DFT results

monoclinic NaBaB$_5$O$_9$ in P2$_1$/c, No. 14 / r²SCAN shifted to the HSE06 gap / direct absorption onset at α = 1 μm⁻¹ 7.11 eV / calculated absorption onset relative to the band gap 0.37 eV / direct absorption onset at α = 10 μm⁻¹ 8.19 eV / direct absorption coefficient at 589 nm 0.00 per μm / limiting efficiency of a 0.5-micrometre-thick solar cell based on the direct absorption spectrum 0.0 %
monoclinic Ba$_{12}$HgPt$_5$O$_{18}$ in C2/m, No. 12, without spin polarization / HSE06 / density 8.07 g/cm3
tetragonal Ca$_2$Pd in I4/mmm, No. 139 / HSE06 (remark: doubtful) / near-Fermi-level density of states (DOS, window half-width ≈ 0.2 eV) 0.439 states/eV per atom
F$\bar{4}$3m NdPdBi (110) deposited on Fm$\bar{3}$m PbSe (110), coincidence cell 2 / r²SCAN+rVV10 with HSE06 band edges (remark: 4f levels left out) / hole barrier from the film into the substrate 0.730 eV / electron barrier from the substrate into the film 0.632 eV
TlLa2CuSe4 in Cmcm / r²SCAN+rVV10 / calculated lowest direct energy gap with spin–orbit effects 1.31 eV
rhombohedral HgGa$_4$P$_4$Te in R3m, No. 160, -1.2% biaxial strain parallel to (0001) / r²SCAN (remark: without LO-TO splitting) / top zone-centre optical mode 375 1/cm
monoclinic ScHf$_3$Pt$_4$ in Pm, No. 6 / r²SCAN / real part of the dielectric constant at a wavelength of 633 nm 6.6 / imaginary permittivity ε″ at 633 nm 16
orthorhombic MgNi$_2$O$_5$ in C222$_1$, No. 20, neutral O vacancy (VO) (next to 2 Mg and 2 Ni), 32-atom cell, chemical potentials of the pure elements / r²SCAN / E$_f$ 3.25 eV
ScZr5N4 in C2/m, (11-1) surface / PBEsol / work function φ 2.98 eV
Be/β-Ga$_2$O$_3$ (100) contact / r²SCAN / specific interface energy γ$_i$ -3.39 J/m2
Zr2RuPt3Si4 in P-4m2, neutral Ru-on-Pt antisite (4-fold site), 30-atom cell, from the pure elements / SOGGA11 (remark: doubtful: it includes the strain energy of another functional's geometry) / E$_f$ 1.03 eV
Si2As2O7 in P-1 / r²SCAN+rVV10 / convex hull distance ΔE$_{hull}$ 56 meV atom⁻¹ / atomization energy per atom 5.45 eV per atom / density 3.36 g/cm3
alpha-SnSe in Pnma, holes / HSE06+SOC / thermopower at 600 K for a doping level of 1e+18 cm⁻³ 586 μV K⁻¹ / thermopower at 600 K for a doping level of 1e+19 cm⁻³ 389 μV K⁻¹ / thermopower at 600 K for a doping level of 1e+20 cm⁻³ 204 μV K⁻¹ / thermopower at 600 K for a doping level of 1e+21 cm⁻³ 62 μV K⁻¹
hexagonal Ti$_3$Si in P6$_3$/mmc, No. 194 / r²SCAN / unscreened Drude plasma energy 2.86 eV / smallest principal Drude plasma energy ħω_p 2.51 eV / lowest-energy plasmon 17.18 eV / percentage of solar radiation absorbed by an opaque slab 41 % / daylight transmittance of a 10 nm film 19 % / energy width ΔE of the hyperbolic window 0.00 eV
cubic In$_2$O$_3$, F interstitial neighboring a Mg atom occupying an In lattice site ($\mathrm{F_{i}}$–$\mathrm{Mg_{In}}$) / PBE0 (remark: Mg_In–F_i can rearrange into a lower defect) / (2-/-) level relative to the valence band maximum 2.08 eV
β-(Al$_x$Ga$_{1-x}$)$_2$O$_3$ (x = 0.75)/β-AlIn$_x$Ga$_{1-x}$O$_3$ (x = 0.5) interface on β-Al$_{0.75}$Ga$_{1.25}$O$_3$(010) / a dielectric-dependent hybrid+SOC / electron barrier from the first layer into the second layer -1.62 eV / calculated bandgap of the first layer 6.86 eV / calculated bandgap of the second layer 5.19 eV
orthorhombic Na$_3$Gd(CO$_3$)$_3$ in Ama2, No. 40, for T = 300 K / r²SCAN / C$_V$/V 2.28 MJ/(m³ K)
tetragonal NbMoSn$_4$ in I4/mcm, No. 140, Bi atom occupying a Sn lattice site (BiSn), 1 of 16 replaced / PBEsol / near-Fermi-level density of states (DOS, window half-width ≈ 0.4 eV) 0.586 states/eV per atom
orthorhombic Sr$_4$MnTiO$_8$ in Cmmm, No. 65 / r²SCAN+U / atomic volume 13.2 Å3/atom
rhombohedral CsIO$_3$ in R3m, No. 160 / r²SCAN (remark: without LO-TO splitting) / top zone-centre optical mode 767 1/cm
tetragonal Al$_2$PAs in P$\bar{4}$m2, No. 115, -3% biaxial strain parallel to (110) / GLLB-SC / calculated band-gap energy 2.17 eV
orthorhombic SiSeS in Cmmm, No. 65, for T = 300 K / r²SCAN+rVV10 / κ$_L$ along a in a single 100 nm grain 0.77 W/(m K) / intragrain lattice thermal conductivity along b for a grain size of 100 nm 0.55 W/(m K) / single-grain lattice thermal conductivity κ$_l$ (c axis, 100 nm grain) 16 W/(m K)
orthorhombic SrGeBi in Cmcm, No. 63 / r²SCAN+rVV10 / L* (CIELAB colour) 74 / a* coordinate in CIELAB color space 7 / yellowness (b*) 2 / CIELAB chroma 7
UNi2Si3 in I4/mmm / r²SCAN / ΔH$_f$ -0.56 eV per atom
EuTiSbO6 in P312 / r²SCAN / magnitude of the Sb quadrupole coupling constant 32.3 MHz / highest Sb NQR frequency 9.68 MHz / electric field gradient V$_{zz}$ at O 6.40 ×10²¹ V/m² / EFG asymmetry parameter η at the O site 0.54 / magnitude of the O quadrupole coupling constant 3.96 MHz / highest O NQR frequency 1.13 MHz
Cmcm CaSO$_4$ (001) deposited on P6$_3$mc GaN (10$\bar{1}$0) / r²SCAN+rVV10 / work of separation 0.566 J/m2 / d$_{min}$ (film–substrate) 2.03 Å / interfacial dipole energy -0.320 eV
cubic Cs$_2$SrGeBr$_6$ in Fm$\bar{3}$m, No. 225 / r²SCAN+rVV10 / convex hull distance ΔE$_{hull}$ 47 meV atom⁻¹ / atomization energy per atom 3.37 eV per atom / density 4.03 g/cm3
monoclinic Al$_2$V$_2$O$_7$ in C2/c, No. 15 / PBEsol / conduction-band effective mass 2.24 m_0
tetragonal TaTi$_5$Pt$_2$ in P$\bar{4}$m2, No. 115, in the unit cell of TaTi$_5$Fe$_2$ / r²SCAN-L / calculated band-gap energy 0.00 eV
monoclinic Sr$_2$CeThAs$_4$ in P2/m, No. 10 / r²SCAN+rVV10 / single-crystal elastic constant C11 118 GPa / single-crystal elastic constant C12 33.3 GPa / single-crystal elastic constant C13 42.8 GPa / single-crystal elastic constant C22 119 GPa / single-crystal elastic constant C23 42.6 GPa / single-crystal elastic constant C33 97.6 GPa
CrO<sub>8</sub>Sc<sub>2</sub>Te in No. 65, 300 K / r²SCAN / κ$_L$ along a in a single 100 nm grain 11 W/(m K) / intragrain lattice thermal conductivity along b for a grain size of 100 nm 8.4 W/(m K) / single-grain lattice thermal conductivity κ$_l$ (c axis, 100 nm grain) 14 W/(m K)
3C-SiC, Re atom occupying a Si lattice site (ReSi) / DD-RSH-CAM / (+/2+) level relative to the valence band maximum 0.28 eV / (+/2+) level's depth below the conduction band minimum 2.18 eV / (0/+) level relative to the valence band maximum 2.20 eV / (0/+) level's depth below the conduction band minimum 0.25 eV